| compound | symmetry | method | nearest neighbours (Zn–Sb) [Å] | nearest neighbours (In–Sb) [Å] | nearest neighbours (Sn–Sb) [Å] |
|---|---|---|---|---|---|
| ZnIn2SnSb4 | I-42m, No. 121 | r2SCAN+rVV10 | 2.64 | 2.81 | 2.83 |